Calculated properties

According to r2SCAN meta-GGA, LiCmP4O12 in C2/c, No. 15 has a total moment μ_tot of 7 μB per formula unit and a magnetization of 0.36 T.
At the r2SCAN meta-GGA level, Pb2CmSbO6 in C2/c, No. 15 shows a total moment μ_tot of 0.00 μB per formula unit.
At the r2SCAN+rVV10 level, Cs2AgCmBr6 in Fm-3m, No. 225 shows a total moment μ_tot of 0.00 μB per formula unit.